1. Ir16Si15As in Cm: DFT (r2SCAN) conventional cell volume 915.2 Å³, number of atoms in the cell 64
2. hcp aluminum in P6_3/mmc, #194: SevenNet-0 (machine-learned potential) conventional cell volume 32.91 Å³, number of atoms in the cell 2